First-principles data

- wurtzite CdSe (space group P63mc): HSE06+D3 total spin moment per formula unit 0.00 μB
- trirutile Cr₂O₆Te: r²SCAN+rVV10 total spin moment per formula unit 0.00 μB
- Fe₈O₂₈P₇Si (space group P1): r²SCAN+U magnetic moment 0.00 μB per formula unit
- Ir3CuGa6 (space group P3m1): r2SCAN magnetic moment per formula unit 0.00 μB
- CrSbZr (space group Pnma): PBEsol+SOC total magnetic moment 0.00 μB per formula unit
- MgNiPt₄Zn₄ (space group Pm): r2SCAN magnetic moment per formula unit 0.00 μB
- Br₆IrMn (space group C2/c): rev-vdW-DF2 (remark: another spin order may be lower) M_tot per f.u. 4.0 μ_B
- BaLaFeNbO6 (space group I-4): SCAN+rVV10 (remark: other calculations of this phase find no net moment) magnetic moment 4.0 μB per formula unit
- MoO₄Pb (space group P2/c): r2SCAN M_tot per f.u. 0.00 μ_B
- Co₃Ta (space group Fmmm): r2SCAN (remark: another spin order may be lower) total magnetic moment 2.95 μB/formula unit
- HfNb2ON4 (space group Cmc21): r2SCAN net magnetic moment 0.00 μB per formula unit
- Ni₂PSi (space group P2₁2₁2₁): PBE net magnetisation 0.00 μB per formula unit